crystal & symmetry & functional & result \\
\hline
HgGa & P2$_1$3 & PET-OMat-S (machine-learned potential) & unit cell volume (Z = 4) 187.7 Å³ \\
Sn$_3$Pd$_3$Cu$_2$Au$_4$ & P3m1 & PBE & unit cell volume 242.4 Å³; number of atoms in the cell 12; volume per atom 20.20 Å³ \\
Cd$_2$Pd$_5$Ag & I4/mmm & SevenNet-l3i5 (machine-learned potential) & unit cell volume 267.9 Å³; number of formula units Z 2; volume per atom 16.74 Å³ \\
PtTa & Pmma & MACE-MPA-0 (machine-learned potential) & unit cell volume 65.67 Å³; number of formula units Z 2 \\
Zn$_2$Au$_2$Sr$_3$As$_4$ & P$\bar{3}$m1 & PET-MAD-S 1.6 (machine-learned potential) & unit cell volume 263.8 Å³; number of atoms in the cell 11 \\
CuAu-ordered AlGaN$_2$ & - & WC & unit cell volume 44.19 Å³; number of formula units Z 1 \\
In$_3$Pt$_2$Hf & R3m & r2SCAN & unit cell volume (hexagonal axes, 18 atoms) 392.0 Å³ \\
PbGe$_5$Si$_2$ & Pmm2 & HSE06 & unit cell volume 191.8 Å³; number of formula units Z 1 \\
Sc$_4$AsS$_2$ & Cmcm & PBEsol & unit cell volume (Z = 4) 519.3 Å³ \\
Ag$_8$AuCu$_3$ & C2/m & r2SCAN & unit cell volume (24 atoms) 382.2 Å³; volume per atom 15.93 Å³ \\
Zr$_3$HfO$_8$ & C222 & PBEsol & unit cell volume 338.5 Å³; number of atoms in the cell 24 \\
Hg$_2$Pb$_4$S$_5$Se & P3m1 & r2SCAN & unit cell volume 389.4 Å³; number of formula units Z 1 \\
Na2YSbO4 & P2/m & MACE-MPA-0 (machine-learned potential) & unit cell volume 116.3 Å³; number of atoms in the cell 8; volume per atom 14.54 Å³ \\
2H-tungsten diselenide & - & rVV10 & unit cell volume (Z = 2) 128.3 Å³; volume per atom 21.38 Å³ \\
Co$_4$Fe & I4/m & PBEsol & unit cell volume (Z = 2) 107.3 Å³ \\
AgNaCl$_2$ & P$\bar{4}$m2 & PET-OMat-S (machine-learned potential) & unit cell volume 115.4 Å³; number of formula units Z 1 \\